## Sc4Pd2AgIn (C2/m)
SOGGA results
cell volume V: 301.5 Å³
number of atoms in the cell: 16

## In2Ga3AlSb5As (No. 8)
PET-OMat-S (machine-learned potential) results
unit cell volume: 745.7 Å³
number of atoms in the cell: 24

## Au2Co2TeO6 (C2/m)
GGA-PBEsol results
unit-cell volume: 296.7 Å³
number of atoms in the cell: 22

## Mg11V10O21 (No. 164)
r²SCAN results
volume of the unit cell: 401.5 Å³
number of atoms in the cell: 42

## Ag2SiS3 (No. 9)
PBEsol+D3 results
unit-cell volume (Z = 4): 478.0 Å³

## CsUO3 (No. 221)
r2SCAN+U results
cell volume (5 atoms): 84.60 Å³

## SrRu2P2 (No. 139)
GGA-PBEsol results
unit cell volume: 177.2 Å³
number of atoms in the cell: 10

## SnSiGe2 (No. 115)
r²SCAN results
conventional cell volume: 396.2 Å³
number of formula units Z: 4
volume per atom: 24.76 Å³

## AgZn2AlS4 (I-42m)
r²SCAN results
unit-cell volume (16 atoms): 326.1 Å³

## MgAu14Ga (No. 123)
r²SCAN results
conventional cell volume: 277.8 Å³
number of atoms in the cell: 16
volume per atom: 17.36 Å³

## LaGeTeO6 (P312)
SOGGA11 results
volume of the unit cell: 126.4 Å³
number of formula units Z: 1

## orthorhombic FeAlO3
r2SCAN+U results
conventional cell volume (40 atoms): 395.6 Å³
volume per atom: 9.890 Å³

## Zr5Se6Te4 (No. 164)
r2SCAN+rVV10 results
unit cell volume: 415.5 Å³
number of formula units Z: 1
volume per atom: 27.70 Å³

## Mn2GaCr3O8 (No. 166)
r2SCAN+U results
unit cell volume (hexagonal axes, Z = 3): 452.8 Å³
volume per atom: 10.78 Å³

## PbSnSe2 (P4/nmm)
r²SCAN results
unit-cell volume: 227.8 Å³
number of atoms in the cell: 8

## MgYPdSi2 (No. 22)
vdW-DF3-opt2 results
cell volume (Z = 4): 354.7 Å³